## Sr2Pt4GaGe3 (P-4m2)
DFT-r2SCAN results
λ at the reflectance dip: 670 nm
reflectivity at the dip wavelength: 61 %

## In3Mg3NiPd2 (No. 189)
DFT-r2SCAN results
λ at the reflectance dip: 470 nm
reflectivity at the dip wavelength: 56 %

## CS2Te3Y6 (No. 12)
DFT-r2SCAN results
λ at the reflectance dip: 420 nm
reflectivity at the dip wavelength: 24 %

## CuMnRh2 (No. 123)
DFT-r2SCAN results
λ at the reflectance dip: 610 nm
reflectivity at the dip wavelength: 62 %